Computed values

1. Al9Lu2Gd4SiO23N (C2, monoclinic): r2SCAN+U, at the ground state's structure estimated E_C − E_5d(Ce³⁺) 0.40 eV
2. AmSr2K3O6 (C2/m, monoclinic): r²SCAN energy above hull (E_hull) 0.0 meV atom⁻¹, cohesive energy 4.57 eV atom⁻¹, mass per unit volume 5.02 g/cm3, formation energy with SOC -2.498 eV atom⁻¹
3. K2Rb3IO6 (C2/m, monoclinic): r²SCAN energy above hull (E_hull) 1 meV atom⁻¹, cohesive energy 3.18 eV atom⁻¹, mass per unit volume 4.20 g/cm3, formation energy with SOC -1.321 eV atom⁻¹
4. zinc hexafluorostannate (R-3, rhombohedral), -3% biaxial strain parallel to (0001): r²SCAN frequency of the lowest Γ-point optical mode (negative values denote imaginary frequencies) 134.2 1/cm, mean electronic dielectric constant ε_∞ 2.302, orientationally averaged refractive index in the long-wavelength limit 1.517, n_e − n_o 0.021
5. Ba2As2O7 (P-1): r²SCAN static ε_r 9.2
6. AuAg4Mg5 (P4/mmm, tetragonal): r²SCAN (remark: metallic, and in good metals electrons carry most of the heat) K/G 2.37, longitudinal sound velocity v_L 4.10 km/s, shear-wave speed c_s 2.13 km/s, average elastic wave velocity v_m 2.38 km/s, Debye temperature (Θ_D) 271 K, κ_L,min 0.68 W m-1 K-1
7. Nb3Te2Se2 (P6_3/m, hexagonal), statistically disordered mixed crystal: r2SCAN+rVV10 mixing enthalpy 23.5 meV atom⁻¹, alloy interaction parameter 0.165 eV per shared site, mass per unit volume 6.88 g/cm3, departure of the cell volume from Vegard's law (positive if larger) 0.3 %
8. InIrRhY (F-43m, cubic): r²SCAN intraband plasma frequency 3.06 eV, rms band velocity at the Fermi level 4.92 ×10⁵ m/s, λ × ρ_0 30.7 ×10⁻¹⁶ Ω m²
9. GaAl4SbAs4 (Imm2): r2SCAN+D3(BJ) directionally averaged hole effective mass (harmonic mean) 0.307 m_e
10. CuRh5 (C2/m, monoclinic), (0 1 0)-oriented surface, 5.6-Å-thick slab: HISS vacuum work function 4.88 eV
11. GaRhZr4 (I422, tetragonal): r²SCAN shear modulus of elasticity 38 GPa, Young's modulus 104 GPa
12. Ta2NbAsB2 (Amm2), on the lattice of Ta2NbAsP2: r²SCAN frequency of the lowest Γ-point optical mode (negative values denote imaginary frequencies) -108.5 1/cm
13. Cr4USe8 (R-3m): r²SCAN absolute value of the spin moment μ_S at the U site (SOC included) 1.97 μ_B, total spin moment (SOC included) 13.90 μB per formula unit
14. BiNaFr2H2F4 (I4/mmm, tetragonal): r2SCAN+D3(BJ) average electron effective mass 0.67 m_e
15. LuDyCs2S4 (P-3m1, trigonal): r2SCAN+rVV10 (remark: 4f levels left out) energy above hull (E_hull) 2 meV atom⁻¹, mass per unit volume 5.45 g/cm3
16. Ca2PI (R-3m, rhombohedral): r2SCAN+rVV10 K/G 1.52, longitudinal sound velocity v_L 4.61 km/s, shear-wave speed c_s 2.73 km/s, average elastic wave velocity v_m 3.02 km/s, Debye temperature (Θ_D) 292 K, κ_L,min 0.59 W m-1 K-1
17. InLaSrO4 (Pca2_1, orthorhombic), Y atom occupying a Sr lattice site: r2SCAN with HSE06 band edges E(−/+) - E_VBM 4.10 eV, E_CBM - E(−/+) 0.21 eV
18. Bi2Li2O2SSe (P4mm, tetragonal): LDA (remark: doubtful) directionally averaged hole effective mass (harmonic mean) 0.770 m_e
19. sodium thallide (P6_3/mmc, hexagonal): r²SCAN ε_1 at 633 nm -13, ε″(633 nm) 16
20. ScAgSe2 (P-3m1, trigonal), Sc-on-Ag antisite defect, at the allowed chemical potentials that minimize its formation energy: r2SCAN with HSE06 band edges (remark: further charges may be stable) energy of formation for net charge +2 with the electron chemical potential at the VBM -0.11 eV, energy of formation for net charge +1 with the electron chemical potential at the VBM 0.99 eV
21. Co9Hf2Y (R-3m, rhombohedral): r²SCAN maximum atomic magnetic moment μ_max 1.79 μ_B, magnetisation μ_0M 0.83 T, abs((N_↑ − N_↓)/(N_↑ + N_↓)) at E_F 57 %, min(E_non-FM) − E_FM 58 meV per magnetic atom
22. Np3Tl3NaS8 (R-3m, rhombohedral): r2SCAN+rVV10 theoretical smallest direct band-gap energy E_g,dir 0.99 eV, bandgap calculated with spin–orbit coupling (SOC) 0.72 eV
23. InLiRb2H6 (Fm-3m, cubic): MACE-MPA-0 (machine-learned potential) formation energy from the elements -0.17 eV atom⁻¹
24. ScCuBaS3 (Cmcm, orthorhombic), conduction-band electrons: HSE06+SOC thermopower at 300 K for a doping level of 1e+18 cm⁻³ -443 μV/K, thermopower at 300 K for a doping level of 1e+19 cm⁻³ -250 μV/K, thermopower at 300 K for a doping level of 1e+20 cm⁻³ -91 μV/K, thermopower at 300 K for a doping level of 1e+21 cm⁻³ -23 μV/K
25. Ru2PdPt8 (C2/m): r²SCAN stiffness coefficient c44 116 GPa, stiffness coefficient c55 77.0 GPa, stiffness coefficient c66 115 GPa, stiffness coefficient c15 -13.4 GPa, stiffness coefficient c25 -0.2 GPa, stiffness coefficient c35 8.0 GPa
26. C16H18O4 (P-1, triclinic): r2SCAN+rVV10 energy above hull (E_hull) 186 meV atom⁻¹, cohesive energy 4.89 eV atom⁻¹, mass per unit volume 1.54 g/cm3
27. AlGa7P8 (F-43m, cubic), Cd atom occupying an Al lattice site: a hydrogen-like model (on r2SCAN's band mass) (remark: a hydrogen-like estimate) acceptor CTL w.r.t. VBM 0.07 eV, depth of the deepest CTL from the closest band edge 0.07 eV
28. Pu2PaTl3Te6 (C2/m, monoclinic): HSE theoretical smallest direct band-gap energy E_g,dir 0.70 eV
29. Ir2RuCr (Pmm2, orthorhombic): r²SCAN V/N 13.6 Å^3/atom
30. NaSmGeO4 (Pnma): r²SCAN square root of the per-axis mean-square displacement (MSD) of Na at 298 K 0.112 Å, square root of the per-axis mean-square displacement (MSD) of Sm at 298 K 0.073 Å, square root of the per-axis mean-square displacement (MSD) of Ge at 298 K 0.074 Å, square root of the per-axis mean-square displacement (MSD) of O at 298 K 0.094 Å
31. AuInS2 (Pccm): r2SCAN+rVV10 DOS effective mass m*_DOS (holes) 0.54 m_e, N_v at 300 K 1e+19 cm⁻³, valence-band separation E_v1 − E_v2 0.81 eV
32. AuHgNa2Br6 (P1, triclinic): r2SCAN+rVV10 energy above hull (E_hull) 63 meV atom⁻¹, cohesive energy 2.45 eV atom⁻¹, mass per unit volume 5.20 g/cm3, formation energy with SOC -0.871 eV atom⁻¹